DFT results

Within LDA, RbTaF₆ (Fm-3m) is found to have a cell volume V (Z = 4) of 762.8 Å³. Zr₂PdAl₂ (P4/mbm) was studied in r²SCAN, where its unit cell volume equals 184.5 Å³ and its number of atoms in the cell equals 10. ordered Ba₀.₅Sr₀.₅Zn₂ (P6/mmm) was studied in WC, where its unit cell volume equals 144.0 Å³ and its number of atoms in the cell equals 6. Within r²SCAN, Hf₄GaGe (I422) is found to have a unit cell volume (12 atoms) of 231.8 Å³. cubic perovskite KYbF₃ (Pm-3m) was studied in GGA-PBEsol, where its conventional cell volume (5 atoms) equals 80.75 Å³. Within PET-OMAD-S (machine-learned potential), CaC₂-I is found to have a unit-cell volume of 92.47 Å³ and a number of formula units Z of 2. CuAg₄In (P4/mmm) was studied in r²SCAN, where its unit cell volume (Z = 1) equals 103.3 Å³. Y6MnGe2S14 (P3) was studied in r²SCAN, where its conventional cell volume equals 487.4 Å³ and its number of atoms in the cell equals 23. Within r²SCAN, ScNi₆Al₆ (Immm) is found to have a unit cell volume of 336.7 Å³ and a number of atoms in the cell of 26. Within r2SCAN+SOC, BaCaPbBi (Pmmm) is found to have a volume of the unit cell of 140.2 Å³ and a number of atoms in the cell of 4. Within mBEEF, hcp Al (P6₃/mmc) is found to have a unit cell volume of 32.49 Å³, a number of atoms in the cell of 2 and a volume per atom of 16.25 Å³. SnSiGe₂ (Pm) was studied in GGA-PBEsol, where its volume of the conventional unit cell equals 295.8 Å³, its number of formula units Z equals 3 and its volume per atom equals 24.65 Å³. CaZn₃Au₄ (P4/mmm) was studied in BEEF-vdW, where its unit cell volume (8 atoms) equals 150.6 Å³. TiPtTe₄ (P2/m) was studied in LDA, where its unit-cell volume (Z = 1) equals 152.9 Å³ and its volume per atom equals 25.48 Å³. Within HSE, LuSc₃S₄F₄ (I4mm) is found to have a conventional cell volume (24 atoms) of 339.5 Å³. Ba2Ag2Sn (C2/c) was studied in GGA-PBEsol, where its volume of the conventional unit cell equals 588.2 Å³ and its number of atoms in the cell equals 20. Within r²SCAN, β-Sn₃N₄ (P6₃/m) is found to have a volume of the conventional unit cell (Z = 2) of 233.0 Å³. Within r²SCAN, LiCdP7 (P321) is found to have a volume of the conventional unit cell (Z = 2) of 503.8 Å³. Pb2SiGe2 (Cm) was studied in GGA-PBEsol, where its unit cell volume (Z = 4) equals 569.3 Å³ and its volume per atom equals 28.47 Å³. Within GGA-PBE, RuRh₂Co₃ (P3m1) is found to have a unit-cell volume of 75.74 Å³ and a number of formula units Z of 1. ordered PbSi₀.₅Ge₁.₅ (P3m1) was studied in GGA-PBE, where its volume of the conventional unit cell equals 175.2 Å³ and its number of atoms in the cell equals 6. La7YHf6 (Amm2) was studied in PET-OMAD-S (machine-learned potential), where its conventional cell volume equals 770.4 Å³, its number of atoms in the cell equals 28 and its volume per atom equals 27.52 Å³. Within r²SCAN, Ir₉O (C2/m) is found to have a volume of the unit cell (Z = 4) of 551.6 Å³. Within MACE-MPA-0 (machine-learned potential), Bi₃GaO (Pm-3m) is found to have a unit cell volume of 128.6 Å³, a number of formula units Z of 1 and a volume per atom of 25.73 Å³. Within r2SCAN+rVV10, InAlN₂ (Pmc2₁) is found to have a unit cell volume of 101.5 Å³ and a number of formula units Z of 2. Within r²SCAN, LuSH (P6₃/mmc) is found to have a cell volume V (Z = 2) of 84.54 Å³. Within PET-MAD-S 1.6 (machine-learned potential), CsSrBr₃ (Cm) (remark: doubtful) is found to have a unit cell volume (Z = 2) of 424.8 Å³. LaAl₂Pb₂ (P-3m1) was studied in SevenNet-l3i5 (machine-learned potential), where its unit cell volume equals 144.4 Å³, its number of atoms in the cell equals 5 and its volume per atom equals 28.88 Å³. Ba₂CoAs₂ (Ibam) was studied in r²SCAN, where its conventional cell volume (Z = 4) equals 598.8 Å³. Within GGA-PBEsol, Ca3Mg2Cu2As4 (P-3m1) is found to have a cell volume V (Z = 1) of 228.5 Å³. Within r2SCAN+U, Ca₄TiO₅ (Cmcm) is found to have a unit cell volume (Z = 8) of 1044 Å³. Ca₂ZrSnO₆ (P4/mmm) was studied in rigid-ion Morse (force field), where its volume of the conventional unit cell (10 atoms) equals 135.3 Å³ and its volume per atom equals 13.53 Å³.